First-principles data

When the strontium magnesium copper arsenide Sr3Mg2Cu2As4 [P-3m1, trigonal] is calculated with DFT (r2SCAN), the highest phonon frequency is 326 cm-1, the highest longitudinal phonon frequency at gamma is 302 cm-1, the mean phonon frequency is 153 cm-1, the Debye temperature of the mean phonon frequency is 293 K, the widest phonon gap is 17 cm-1 and the zero point energy is 28.4 meV/atom.

When the cesium magnesium zinc phosphide Cs2MgZnP2 [Ibam, orthorhombic] is calculated with r²SCAN+rVV10, the electron mass (along a) is 0.29 m_e, the electron mass (along c) is 0.30 m_e and the electron mass (along b) is 1.1 m_e.

When Sc3Cu2Al7 [R-3m] is calculated with DFT (r2SCAN), the states at the Fermi level is 0.43 per eV per atom.

When n-type conduction in BaO12Sc2Se4 [P-1, triclinic] is calculated with r²SCAN + SOC, the Seebeck coefficient at 600 K (doping 1e+18 per cm³) is -762 μV/K, the Seebeck coefficient at 600 K (doping 1e+19 per cm³) is -563 μV/K, the Seebeck coefficient at 600 K (doping 1e+20 per cm³) is -365 μV/K and the Seebeck coefficient at 600 K (doping 1e+21 per cm³) is -170 μV/K.

When the lanthanum nickel aluminum silicide La2Ni4AlSi3 [P-4m2, tetragonal] is calculated with DFT (r2SCAN), the interband ε2 (3 eV) is 11 and the interband ε2 (5 eV) is 9.2.

We ran DFT (r2SCAN) on the yttrium tantalum carbide Y2TaC2 [C2/c, monoclinic] and found that its absorption of a small sphere in water (400 to 700 nm) is 17 μm²/μm³ and its absorption of a small sphere in water (700 to 1350 nm) is 8.7 μm²/μm³.

We ran DFT-LDA on intermetallic MgAgSn2 [P4/mmm, tetragonal] and found that its volume is 21.3 Å³ per atom.

We ran HSE06 + SOC on n-type conduction in strontium palladium titanium oxide Sr4PdTi3O12 [P-1, triclinic] and found that its Seebeck coefficient at 300 K (doping 1e+18 per cm³) is -475 μV/K, its Seebeck coefficient at 300 K (doping 1e+19 per cm³) is -277 μV/K, its Seebeck coefficient at 300 K (doping 1e+20 per cm³) is -88 μV/K and its Seebeck coefficient at 300 K (doping 1e+21 per cm³) is -38 μV/K.

We ran r²SCAN+U on Fe3O16P4V [Pm, monoclinic] and found that its elastic constant (C44) is 57.7 GPa, its elastic constant (C55) is 45.7 GPa, its elastic constant (C66) is 42.9 GPa, its elastic constant (C15) is 0.3 GPa, its elastic constant (C25) is 0.1 GPa and its elastic constant (C35) is -3.6 GPa.

We ran r²SCAN + SOC on holes in AgAlS2 [P3m1] and found that its Seebeck coefficient at 300 K (doping 1e+18 per cm³) is 657 μV/K, its Seebeck coefficient at 300 K (doping 1e+19 per cm³) is 460 μV/K, its Seebeck coefficient at 300 K (doping 1e+20 per cm³) is 267 μV/K and its Seebeck coefficient at 300 K (doping 1e+21 per cm³) is 107 μV/K.

We ran r²SCAN+rVV10 on AgGaSeTe [Cc, monoclinic] (at 300 K) and found that its frequency below which heat is carried in 100 nm grains (50%) is 36 cm-1 and its frequency below which heat is carried in 100 nm grains (90%) is 91 cm-1.

We ran DFT (r2SCAN) on intermetallic Hf2MoZn [P4/mmm, tetragonal] and found that its bulk modulus is 131 GPa.

When the magnesium cadmium tin phosphide MgCdSn2P4 [I-4, tetragonal] is calculated with r²SCAN+rVV10, the density is 4.14 g/cm³, the energy above competing phases is -1 meV/atom and the cohesive energy is 3.32 eV/atom.

When Cmc21 Mg2PN3(100) on P3221 SiO2(10-10) is calculated with r²SCAN+rVV10, the shortest distance across is 1.71 Å.

We ran DFT (r2SCAN) on intermetallic Ca8Pd2Ga [Cm, monoclinic] and found that its plasma frequency is 2.24 eV, its rms Fermi velocity is 3.28 ×10⁵ m/s, its resistivity times mean free path is 34.5 ×10⁻¹⁶ Ω m², its lowest plasma frequency is 2.07 eV, its highest plasma frequency is 2.43 eV and its resistivity times mean free path along best axis is 29.9 ×10⁻¹⁶ Ω m².

When Ti2CrN3 [I4/mmm] (-0.75% biaxial strain in the (001) plane) is calculated with DFT (PBEsol), the volume is 8.9 Å³ per atom.